Simulation summary

compound & space group & case & functional & remark & result \\
\hline
ZrCoNiAl & F-43m & - & r²SCAN & - & g(EF) 0.18 per eV per atom \\
Cu2ZnSnS4 & I-42m & Ru atom occupying a Sn lattice site, 1 in 4 & PBEsol & - & energy of substitution 1.34 eV \\
VGe & P213 & - & r²SCAN & - & partial DOS of V 3d states at EF per eV and V atom 0.80; partial DOS of Ge 4s states at EF per eV and Ge atom 0.009; partial DOS of Ge 4p states at EF per eV and Ge atom 0.089 \\
WMoNiP3 & C2/m & - & r²SCAN & - & cell volume per atom 14.0 Å³ per atom \\
glassy As–Te–Se (38 at.% As, 25 at.% Te and 37 at.% Se) & - & - & r2SCAN+rVV10 & a learned potential made the glass; this method failed its lab check; its conductivities tend to be low & diffuson thermal conductivity (Allen-Feldman) at room temperature 0.139 W/m·K; thermal diffusivity a (T = 300 K) 0.108 mm²/s \\
Sc5Mg2Ni2Cu & P4/mbm & - & r²SCAN & - & partial DOS of Sc 3d states at EF per eV and Sc atom 0.80; partial DOS of Ni 3d states at EF per eV and Ni atom 0.14; partial DOS of Cu 3d states at EF per eV and Cu atom 0.062 \\
Sr2CdAs2 & Cmc21 & (001) surface plane & r2SCAN+rVV10 & may be polar & surface energy σ 0.88 J/m² \\
K3NbO8 & I-42m & - & GW (G₀W₀@PBEsol) & - & calculated minimum direct band gap 5.822 eV \\
Pd2Ge & I4/mmm & - & r²SCAN & - & unscreened Drude plasma frequency ħω_p 6.77 eV; minimum principal-axis bare plasma energy ħω_p,min 5.67 eV; ħω of the lowest plasmon 12.73 eV; −ε1/ε2 at 633 nm 0.49; opaque-surface solar absorptance α_sol 34 %; light transmittance τv of a 10 nm layer 36 % \\
K3IO5 & P4/nmm & - & r²SCAN & - & energy above the convex hull 18 meV atom⁻¹; energy of cohesion 3.24 eV/atom; volumetric mass density 3.41 g/cm³; formation enthalpy with spin-orbit coupling -1.228 eV/atom \\
KNOF2 & Pnma & - & r²SCAN & - & averaged K self-IFC 48 N/m; averaged N self-IFC 709 N/m; averaged O self-IFC 657 N/m; averaged F self-IFC 52 N/m \\
Sr3BiP & Pnma & (100) surface, ending in 2 Sr over Bi, from the bulk band edges & HSE06 & - & surface ionization energy 2.61 eV \\